First-principles data

r2SCAN gives Co$_{4}$La$_{2}$Ge$_{3}$As (P4mm, No. 99) (remark: metallic, and in good metals electrons carry most of the heat) a bulk over shear modulus of 1.75, a longitudinal sound speed of 4.98 km/s, a transverse sound speed of 2.84 km/s, a mean sound speed of 3.15 km/s, a Debye temperature of 363 K and a minimum lattice thermal conductivity of 0.89 W/(m K).

r2SCAN predicts that Co$_{2}$YB$_{2}$C (I4/mmm, No. 139) (remark: metallic, and in good metals electrons carry most of the heat) has a bulk over shear modulus of 2.20, a longitudinal sound speed of 7.03 km/s, a transverse sound speed of 3.74 km/s, a mean sound speed of 4.18 km/s, a Debye temperature of 564 K and a minimum lattice thermal conductivity of 1.7 W/(m K).

r2SCAN+U predicts that W$_{2}$Gd$_{2}$O$_{7}$ (I4$_{1}$/a, No. 88) has a bulk over shear modulus of 2.38, a longitudinal sound speed of 5.75 km/s, a transverse sound speed of 2.98 km/s, a mean sound speed of 3.34 km/s, a Debye temperature of 425 K and a minimum lattice thermal conductivity of 1.2 W/(m K).

r2SCAN gives In$_{2}$ZnZr (P4/mmm, No. 123) (remark: metallic, and in good metals electrons carry most of the heat) a bulk over shear modulus of 1.64, a longitudinal sound speed of 4.61 km/s, a transverse sound speed of 2.67 km/s, a mean sound speed of 2.97 km/s, a Debye temperature of 325 K and a minimum lattice thermal conductivity of 0.75 W/(m K).

r2SCAN predicts that Sn$_{3}$Ca$_{5}$F (I4/mcm, No. 140) (remark: metallic, and in good metals electrons carry most of the heat) has a bulk over shear modulus of 1.52, a longitudinal sound speed of 4.52 km/s, a transverse sound speed of 2.68 km/s, a mean sound speed of 2.97 km/s, a Debye temperature of 292 K and a minimum lattice thermal conductivity of 0.60 W/(m K).

r2SCAN gives In$_{2}$Ca$_{3}$P$_{4}$ (C2/c, No. 15) a bulk over shear modulus of 1.75, a longitudinal sound speed of 4.84 km/s, a transverse sound speed of 2.75 km/s, a mean sound speed of 3.06 km/s, a Debye temperature of 311 K and a minimum lattice thermal conductivity of 0.67 W/(m K).

r2SCAN+rVV10 gives Ga$_{2}$MgSe$_{4}$ (R$\bar{3}$m, No. 166) a bulk over shear modulus of 1.81, a longitudinal sound speed of 3.70 km/s, a transverse sound speed of 2.09 km/s, a mean sound speed of 2.32 km/s, a Debye temperature of 239 K and a minimum lattice thermal conductivity of 0.53 W/(m K).

r2SCAN predicts that CoMoY$_{2}$Si$_{2}$C (Cm, No. 8) (remark: metallic, and in good metals electrons carry most of the heat) has a bulk over shear modulus of 2.01, a longitudinal sound speed of 6.07 km/s, a transverse sound speed of 3.32 km/s, a mean sound speed of 3.70 km/s, a Debye temperature of 433 K and a minimum lattice thermal conductivity of 1.1 W/(m K).

r2SCAN predicts that BiCd$_{2}$O$_{6}$As (Cmc2$_{1}$, No. 36) has a bulk over shear modulus of 2.59, a longitudinal sound speed of 3.83 km/s, a transverse sound speed of 1.93 km/s, a mean sound speed of 2.17 km/s, a Debye temperature of 267 K and a minimum lattice thermal conductivity of 0.73 W/(m K).

r2SCAN gives Fe$_{3}$Ta$_{2}$Zr (P4/mmm, No. 123) (remark: metallic, and in good metals electrons carry most of the heat) a bulk over shear modulus of 2.50, a longitudinal sound speed of 4.92 km/s, a transverse sound speed of 2.51 km/s, a mean sound speed of 2.81 km/s, a Debye temperature of 340 K and a minimum lattice thermal conductivity of 0.91 W/(m K).

r2SCAN gives Al$_{2}$Ga$_{4}$Zn$_{5}$ (C2/m, No. 12) (remark: metallic, and in good metals electrons carry most of the heat) a bulk over shear modulus of 2.92, a longitudinal sound speed of 4.19 km/s, a transverse sound speed of 2.03 km/s, a mean sound speed of 2.28 km/s, a Debye temperature of 267 K and a minimum lattice thermal conductivity of 0.71 W/(m K).

r2SCAN+U+rVV10 predicts that Mn2PdO6 (C2/m) has a bulk over shear modulus of 1.58, a longitudinal sound speed of 5.26 km/s, a transverse sound speed of 3.08 km/s, a mean sound speed of 3.42 km/s, a Debye temperature of 460 K and a minimum lattice thermal conductivity of 1.3 W/(m K).